Calculated properties

When Na$_2$Bi$_5$AuO$_{11}$ (P4/mbm) is calculated with r²SCAN, the E$_f$ is -1.14 eV per atom. We ran HSE on Ru4AuGa5 (P4/mmm) (remark: doubtful: it includes the strain energy of another functional's geometry) and found that its E$_f$ is -0.42 eV per atom. We ran r²SCAN on PtAgAu$_4$ (Cmmm) and found that its E$_f$ is -0.02 eV per atom. When LaTa$_3$O$_9$ (Pnma) is calculated with r²SCAN, the E$_f$ is -3.31 eV per atom. When Ba6N3H2Br (P-3m1) is calculated with r²SCAN, the E$_f$ is -0.93 eV per atom. When LaZrZnCd (I4/mmm) is calculated with r²SCAN, the E$_f$ is -0.20 eV per atom. When Nb$_5$Ge$_2$As (I4/mcm) is calculated with r²SCAN, the E$_f$ is -0.56 eV per atom. When Cd4S3Se (P3m1) is calculated with SevenNet-l3i5 (machine-learned potential), the E$_f$ is -0.63 eV per atom. We ran r²SCAN on Cs$_4$NaSnWO$_3$F$_9$ (R3m) and found that its E$_f$ is -2.87 eV per atom. When HoIBr$_2$ (C2/m) is calculated with r²SCAN+rVV10, the E$_f$ is -1.95 eV per atom. When NbZrInAl (P4mm) is calculated with GGA-PBEsol, the E$_f$ is -0.27 eV per atom. We ran GGA-PBEsol on ordered Pd$_3$PtZn$_{1.5}$Cd$_{0.5}$ (I4mm) and found that its E$_f$ is -0.36 eV per atom. When Ag6ZnGa8 (R-3) is calculated with r²SCAN, the E$_f$ is 0.06 eV per atom. We ran r²SCAN on RbCaZrF$_7$ (Cmcm) and found that its E$_f$ is -3.96 eV per atom. When Ce$_2$ZrTiN$_5$ (Cmc2$_1$) is calculated with r²SCAN, the E$_f$ is -1.73 eV per atom. We ran r²SCAN on Mg13Au2 (P-1) and found that its E$_f$ is -0.18 eV per atom. We ran r²SCAN+rVV10 on C$_7$H$_{14}$N$_2$O$_4$ (P$\bar{1}$) and found that its E$_f$ is -0.45 eV per atom. We ran r²SCAN on Lu$_{15}$YO$_{24}$ (C2) and found that its E$_f$ is -3.86 eV per atom. We ran r²SCAN+U on BaSr2MnO5 (I4/mcm) and found that its E$_f$ is -2.71 eV per atom. When ordered CdTe$_{0.5}$S$_{0.5}$ (Pmc2$_1$) is calculated with r²SCAN, the E$_f$ is -0.65 eV per atom. When Pb(BF$_4$)$_2$ (C2/m) is calculated with r²SCAN, the E$_f$ is -2.99 eV per atom. We ran r²SCAN on As$_{2}$CuYZn (P3m1) and found that its E$_f$ is -0.82 eV per atom. We ran r²SCAN+rVV10 on Cs$_2$MnBr$_4$ (cesium tetrabromomanganate(II)) (I4/mmm) (remark: not the ground state) and found that its E$_f$ is -1.92 eV per atom. We ran r²SCAN on Ba$_2$AgGa (R3m) and found that its E$_f$ is -0.34 eV per atom.